| Compound | Symmetry | Functional | Remark | Sc2ZrNiCu2Al3–Sc2ZrNiCu2Ga3 mixing energy (Amm2 endmembers as reference) [meV/atom] |
|---|---|---|---|---|
| Sc2ZrNiCu2AlGa2 | Amm2 | PET-OMat-S (machine-learned potential) | doubtful: the cell and its end members may not have kept one structure | -2.851 |